NiSnF4 (space group #5)
functional: r²SCAN+U+rVV10
field gradient Vzz (Sn): -20.5 ×10²¹ V/m²
field gradient's asymmetry (Sn): 0.48

gallium monoselenide (GaSe) (space group #12), substitutional Cl on the Se site (ClSe), Wyckoff position 4i (0.04, 0, 0.33), at the chemical potential limit that most favours the defect
functional: r²SCAN+rVV10 with HSE06 band edges
formation energy with Fermi level in mid gap: 0.89 eV

KSb5S8 (space group #7)
functional: revPBE+D3
lattice constant a: 7.968 Å
lattice constant b: 19.098 Å
lattice constant c: 11.648 Å
cell angle β: 130.71 degrees

α-PbNi(SeO3)2
functional: r²SCAN+U
mean Bader charge (Pb): 1.49 e
mean Bader charge (Ni): 1.41 e
mean Bader charge (Se): 2.03 e
mean Bader charge (O): -1.16 e

hafnon (hafnium(IV) silicate), Al–P complex (AlSi–PSi)
functional: r²SCAN
remark: Al_Si–P_Si(-2) has rearranged away from the named sites; Al_Si–P_Si(-4) has rearranged away from the named sites; some electrons of Al_Si–P_Si(-4) may be the host's own
transition level above valence band (-2/-4): 5.87 eV

Ba6Zn7F26 (space group #12)
functional: HSE
calculated band gap: 7.05 eV

RhCu4Al5 (space group #83), (101) facet, film thickness 10.9 Å
functional: HSE
work function: 4.36 eV

cubic cadmium(II) telluride, vacancy–H complex (V_Cd–H_i)
functional: r²SCAN
transition level above valence band (+1/-1): -0.03 eV

CrWN2 (space group Amm2)
functional: r²SCAN
field gradient Vzz (Cr): 5.80 ×10²¹ V/m²
field gradient's asymmetry (Cr): 0.08
quadrupole coupling size (Cr): 21.1 MHz
highest NQR line (Cr): 10.5 MHz
field gradient Vzz (W): 3.84 ×10²¹ V/m²
field gradient's asymmetry (W): 0.42

cubic titanium trialuminide
functional: r²SCAN
mean Bader charge (Ti): 0.87 e
mean Bader charge (Al): -0.29 e

HfSe3(101)/Cu2HgSiTe4(103) heterojunction
functional: r²SCAN+rVV10 with HSE06 band edges
valence offset (film less substrate): -0.332 eV
conduction offset (film less substrate): -0.199 eV

brookite (titanium(IV) oxide), (031) facet
functional: r²SCAN
surface energy: 0.98 J/m2
measured: TiO2 (brookite, Pbca): mean surface energy 1 J/m² (calorimetry)

Cd2As3I (space group #15)
functional: r²SCAN+rVV10
electrons per atom (filled shells, Cd 4d): 10
band centre from the valence band top (filled shells, Cd 4d): -8.50 eV
electrons per atom (filled shells, As 4s): 1.7
band centre from the valence band top (filled shells, As 4s): -10.65 eV
electrons per atom (filled shells, As 4p): 3.7
electrons per atom (filled shells, I 5p): 5.6

CaPbS2 (space group #141)
functional: G0W0 with spin-orbit coupling
calculated band gap: 1.74 eV

Ti3Au (space group #123)
functional: r²SCAN
density: 8.299 g/cm³
mean distance to the nearest neighbour: 2.855 Å
lattice constant a: 2.962 Å
lattice constant c: 7.766 Å
mean distance from Ti to its 12 nearest neighbours: 2.892 Å

Gd2MgCoO6 (space group #148)
functional: r²SCAN+U shifted to the HSE06 gap
onset of direct absorption at 1 per μm: 2.83 eV
calculated onset above band gap: 0.08 eV
onset of direct absorption at 10 per μm: 3.13 eV
direct absorption at 589 nm: 0.00 per μm
efficiency of an ideal solar cell 0.5 μm thick by direct absorption: 6.7 %

Mg2ZnS3 (space group P-3m1)
functional: B3LYP
calculated smallest direct gap: 3.599 eV

V3Ga2Al (space group #65)
functional: r²SCAN
states at the Fermi level per eV per atom of its element (V 3d): 0.80
states at the Fermi level per eV per atom of its element (Ga 4s): 0.012
states at the Fermi level per eV per atom of its element (Ga 4p): 0.16
states at the Fermi level per eV per atom of its element (Al 3p): 0.14

montebrasite (LiAl(PO4)(OH))
functional: r²SCAN0
energy of formation: -2.62 eV/atom

Hf2FeIr2CuGa2 (space group #115)
functional: r²SCAN
quadrupole coupling size (Ga): 4.93 MHz
highest NQR line (Ga): 2.62 MHz

V2SiSe5 (space group Cm)
functional: r²SCAN+rVV10
remark: the magnetic order is undecided
largest atomic moment: 1.88 μB
magnetisation: 0.20 T
size of the spin polarisation at Fermi level: 84 %
lead of parallel spins over the best other order: -3 meV per magnetic atom

Ta3Nb4 (space group #160)
functional: r²SCAN
volume: 18.0 Å³/atom

CsInCl2 (space group #166)
functional: mBEEF
energy of formation: -1.58 eV/atom

Y2NiPt2 (space group #71)
functional: r²SCAN
colour CIELAB (L*): 79
colour CIELAB (a*): 0.00
colour CIELAB (b*): 4
colour CIELAB (C*): 4